{"formula": "C16H12Cl3NO3", "sg": "P-1", "xc": "r2SCAN+rVV10", "unit cell volume (70 atoms) [Å³]": 804.3}
{"formula": "strontium silver indium selenide SrAg2InSe4", "sg": "I-42m, No. 121", "xc": "r2SCAN+rVV10", "volume of the unit cell [Å³]": 408.6, "number of formula units Z": 2}
{"formula": "intermetallic Zn3HgSn8", "sg": "Pm-3m, No. 221", "xc": "r2SCAN+SOC", "unit cell volume [Å³]": 310.4, "number of formula units Z": 1, "volume per atom [Å³]": 25.86}
{"formula": "LiBF4", "sg": "P-43m, No. 215", "xc": "DFT-PBE", "conventional cell volume (6 atoms) [Å³]": 62.20}